Calculated properties

## Mg6TiO8 (Fm-3m), N on O's site, site 24e at 0.23 0 0
r2SCAN with HSE06 band edges results
E<sub>ZPL</sub> (electron capture, initial charge 0): 3.18 eV
Franck–Condon relaxation energy on electron trapping by the 0 charge state: 1.12 eV
mean phonon energy E<sub>ph</sub> for capture of an electron by the 0 charge state: 75 meV
S (Huang–Rhys, lower bound) for e⁻ capture at q = 0: 14.8
E<sub>em</sub> (radiative e⁻ capture, initial charge 0): 2.06 eV

## Hf<sub>2</sub>ON<sub>2</sub> (I4/mmm, no. 139), N<sub>i</sub> center
r2SCAN with HSE06 band edges results
remark: further charges may be stable
E<sub>ZPL</sub> (electron capture, initial charge 0): 1.59 eV
Franck–Condon relaxation energy on electron trapping by the 0 charge state: 0.99 eV
mean phonon energy E<sub>ph</sub> for capture of an electron by the 0 charge state: 71 meV
S (Huang–Rhys, lower bound) for e⁻ capture at q = 0: 13.8
classical nonradiative multiphonon (NMP) barrier for electron capture in charge state 0: 0.09 eV